{"compound": "wurtzite CdS", "space_group": "P63mc", "method": "optB88-vdW", "unit cell volume [Å³]": 104.3, "number of formula units Z": 2}
{"compound": "half-Heusler titanium cobalt antimonide", "method": "DFT-PBEsol", "unit cell volume (12 atoms) [Å³]": 196.9}
{"compound": "ThSiO4", "space_group": "I41/amd", "method": "DFT (LDA)", "unit cell volume (24 atoms) [Å³]": 313.5, "volume per atom [Å³]": 13.06}
{"compound": "Se1 Te2 Zr3", "space_group": "R32", "method": "DFT-HSE06", "unit cell volume (hexagonal axes, Z = 3) [Å³]": 404.0, "volume per atom [Å³]": 22.45}
{"compound": "tetragonal perovskite monostrontium ruthenate", "space_group": "I4/mcm", "method": "DFT-PBE", "unit cell volume [Å³]": 247.7, "number of formula units Z": 4}
{"compound": "Al3 Cu4 Rh1", "space_group": "P3m1", "method": "DFT-PBEsol", "unit cell volume [Å³]": 105.1, "number of atoms in the cell": 8}
{"compound": "Mo3 N4 Ta3", "space_group": "P4mm", "method": "DFT-PBEsol", "unit cell volume [Å³]": 114.2, "number of atoms in the cell": 10, "volume per atom [Å³]": 11.42}
{"compound": "Au1 B1 Ca1", "space_group": "P-6m2", "method": "rVV10", "unit cell volume [Å³]": 55.79, "number of formula units Z": 1}
{"compound": "ScZnGa", "space_group": "P63mc", "method": "DFT-r2SCAN", "unit cell volume [Å³]": 104.2, "number of atoms in the cell": 6}
{"compound": "PtPoO4", "space_group": "Pbcn", "method": "r2SCAN+rVV10", "unit cell volume (24 atoms) [Å³]": 295.4}
{"compound": "cinnabar-type mercury(II) selenide", "space_group": "P3121", "method": "DFT-r2SCAN", "unit cell volume [Å³]": 167.1, "number of formula units Z": 3}
{"compound": "F6 Mg1 Pd1", "space_group": "P21/c", "method": "r2SCAN+rVV10", "unit cell volume (16 atoms) [Å³]": 198.7}